DFT results

| Crystal | Symmetry | System | Theory | Remark | Result |
|---|---|---|---|---|---|
| LiBiPd2O4 | P4/nmm, tetragonal | - | r²SCAN | - | ΔE_hull 0.0 meV per atom; cohesive energy 4.08 eV atom⁻¹; ρ 7.86 g cm⁻³; SOC-corrected formation energy -1.104 eV atom⁻¹ |
| PrCo3Cu2 | P6/mmm, hexagonal | - | r²SCAN | - | ρ 8.34 g cm⁻³; energy relative to the most stable decomposition products 57 meV per atom; Fermi-level density of states 0.38 per eV per atom |
| m-ZrO2 | - | Sc_Zr–Si_Zr complex | HSE06 | some electrons of Sc_Zr–Si_Zr(-2) may be the host's own | total magnetic moment in charge state -2 1 Bohr magnetons |
| SrAu2Al2 | P4/nmm | - | r²SCAN | - | superconducting gap parameter Δ 0.10 meV; London penetration length 48 nm; coherence length ξ 920 nm; electronic heat capacity coefficient renormalised by electron-phonon coupling 7.6 mJ/(K² mol of formula units); total DOS at the Fermi level (both spins) 0.43 per eV per atom; plasma energy ħω_p 5.0 eV |
| Mn3Ir5 | Cmmm, orthorhombic | - | r²SCAN | - | ρ 16.97 g cm⁻³; energy relative to the most stable decomposition products 36 meV per atom; cohesive energy 5.97 eV atom⁻¹; Fermi-level density of states 0.77 per eV per atom |
| Sr5Si2N6 | C2/m, monoclinic | - | r²SCAN | - | single-crystal elastic constant C44 34.6 GPa; single-crystal elastic constant C55 54.2 GPa; single-crystal elastic constant C66 20.2 GPa; single-crystal elastic constant C15 -3.9 GPa; single-crystal elastic constant C25 -25.9 GPa; single-crystal elastic constant C35 8.1 GPa |
| MnVO4 | Cmcm, orthorhombic | u: 9.9, double counting: following, bands: pbesol, kelvin: 600 | PBEsol+DMFT at 600 K with U = 9.9 eV | - | minimum of the magnetic-ion character at the VBM and at the CBM (DMFT, 0 if gapless or if the gap is set by a wide band) 38 % |
| Ag2InTeSe4 | I-4m2, tetragonal | - | r²SCAN | - | occupied Te 5s band center relative to the Fermi level -11.67 eV; per-atom electron population of the occupied Te(5p) states 3.4; per-atom electron population of the occupied Se(4p) states 4.6; occupied Se 4p band center relative to the Fermi level -3.36 eV |
| Ni4IrPt5 | P4/mmm | - | r²SCAN | - | magnetization 0.43 T; spin polarisation at the Fermi level -36 % |
| FeGa | R-3m, rhombohedral | - | PBEsol+DMFT at 600 K with a fixed double counting | - | minimum of the magnetic-ion character at the VBM and at the CBM (DMFT, 0 if gapless or if the gap is set by a wide band) 0.00 %; DMFT average long-lived local moment per Fe atom 1.41 Bohr magnetons |
| GeAsSe | Pnna, orthorhombic | - | HSE06 | - | calculated energy gap 2.27 eV |
| cubic AgNbO3 | - | - | r²SCAN | has imaginary modes | electronic contribution to the dielectric constant 6.75; index of refraction 2.60; birefringence magnitude 0.000; sub-bandgap reflectance 0.197; optical polarizability 9.75 Å³ per formula unit; highest polar longitudinal optical phonon frequency 800 1/cm |
| anti-ThCr2Si2-type La2BiO2 | - | - | r²SCAN | - | modulus of elasticity in shear 31.3 GPa; E-modulus 80.7 GPa; transverse contraction ratio 0.29; ρ 7.27 g cm⁻³; bulk modulus (K) 63.2 GPa; universal elastic anisotropy (AU) 0.38 |
| BiMn2PtO8 | Cmmm, orthorhombic | - | r²SCAN+U | - | Bi-site Vzz 28.9 ×10²¹ V/m²; electric field gradient asymmetry η at the bismuth nucleus 0.47; magnitude of CQ(Bi) 295 MHz; position of the highest-frequency peak in the bismuth NQR spectrum 48.2 MHz; Mn-site Vzz -1.82 ×10²¹ V/m²; electric field gradient asymmetry η at the manganese nucleus 0.18 |
| Sc3PdPt2 | P-3m1, trigonal | - | r²SCAN | - | absorption cross section per unit volume of a small sphere in water from 400 to 700 nm 32 μm²/μm³; absorption cross section per unit volume of a small sphere in water from 700 to 1350 nm 5.4 μm²/μm³ |
| CuAlSeS | I2_12_12_1, orthorhombic | Se_S center, growth conditions most conducive to defect formation | r²SCAN with HSE06 band edges | - | formation energy (EF = Eg/2) -0.02 eV |